LDA (VWN) predicts that orthorhombic WTi (space group Cmme, #67) has an electronic density of states near the Fermi level (within about 0.2 eV) of 1.377 states/eV per atom and a ⟨vF⟩ of 2.973 10⁵ m/s.

r²SCAN+rVV10, from the Fermi surface predicts that tetragonal Sn₂Ni₂Th (space group P4/nmm, #129) has a mean plasma frequency of 4.22 eV.

HSE06 with spin–orbit coupling gives holes in the valence band of orthorhombic CdHgTe₂ (space group Pmn2₁, #31) a S (600 K, doping 1e+18 cm⁻³) of 487 μV K⁻¹, a S (600 K, doping 1e+19 cm⁻³) of 340 μV K⁻¹, a S (600 K, doping 1e+20 cm⁻³) of 168 μV K⁻¹ and a S (600 K, doping 1e+21 cm⁻³) of 50 μV K⁻¹.

r²SCAN+rVV10 with HSE06 band edges predicts that titanium at an interstitial site in zinc-blende cadmium telluride (in the growth that favours it most) (remark: further charges may be stable) has a formation energy in the +2 charge state with the Fermi level at the valence band maximum of 0.05 eV and a formation energy in the +1 charge state with the Fermi level at the valence band maximum of 1.02 eV.

hybrid DFT (HSE06) gives monoclinic SnCs₄O₄ (space group P2₁/c, #14) an optical dielectric constant of 3.06, a refr. index of 1.75, a birefringence δ of 0.021, a normal-incidence reflectivity from ε∞ of 0.074 and an electronic polarizability of 22.1 Å³ per formula unit.

EV93 predicts that monoclinic Mg₄S₂I₃Br (space group Cm, #8) has an average electronic part of the relative permittivity of 4.282 and a directionally averaged long-wavelength refractive index of 2.069.

DFT-LDA predicts that rhombohedral PbCsSb (space group R3m, #160) has a calculated direct band gap of 0.507 eV.

DFT (r2SCAN) gives monoclinic MoLaN₃ (space group C2/c, #15) a hole effective mass at 8° from the normal to the bc plane of 1.6 mₑ, an effective mass of holes at 8° to the c-axis of 3.1 mₑ and a b-axis hole mass mh,b of 5.0 mₑ.

hybrid DFT (HSE06) gives rhombohedral ZnLuPO (space group R-3m, #166) (-2.4% uniaxial strain along [0001]) a ⟨ε⊥⟩ of 0.502 %.

DFT (r2SCAN) gives fluorine at an interstitial site in monoclinic gadolinium pyrosilicate (space group P2₁/c, #14) a binding energy of a single interstitial F atom of 0.19 eV, an effective volume of one added fluorine atom of 13.2 Å³ and a change in the cell's net magnetic moment due to a single fluorine interstitial of 1 μB.

hybrid DFT (HSE06) gives monoclinic MnAg₂F₆ (space group C2/m, #12) a max abs(m) in Mn atomic spheres of 2.58 μB.

r²SCAN with HSE06 band edges gives a substitutional molybdenum impurity at the rhenium site in monoclinic ReLi₅O₆ (space group C2/m, #12) a transition level (3+/+) above Ev of 0.92 eV, a transition level (3+/+) below Ec of 2.68 eV, a donor level (+/0) above Ev of 1.23 eV and a donor level (+/0) below Ec of 2.37 eV.

r²SCAN with HSE06 band edges gives a substitutional niobium impurity at the titanium site in cubic TiSr₆O₈ (space group Fm-3m, #225) (remark: further charges may be stable) a number of unpaired electrons per defect of charge +1 of 0.00 and a number of unpaired electrons per defect of charge 0 of 1.

DFT (r2SCAN) predicts that tetragonal Cd₄MgLi₁₅ (space group P4/mmm, #123) has a resistivity–mean free path product along the worst axis of 14.0 ×10⁻¹⁶ Ω m² and a spin polarization of the current of 12 %.

DD-RSH-CAM predicts that a sulfur vacancy in orthorhombic InCu₃BaS₄ (space group Ama2, #40) (site 4b at 0.25 0.41 0.73) (remark: further charges may be stable) has a transition level (2+/0) above Ev of 0.37 eV and a transition level (2+/0) below Ec of 2.23 eV.

r²SCAN+rVV10 predicts that tetragonal NbTe₄(110) grown on rutile RuO₂(100) has a work of separation W_sep of 0.401 J/m², a shortest interatomic distance across the interface of 2.08 angstrom and a CPD of -1.80 eV.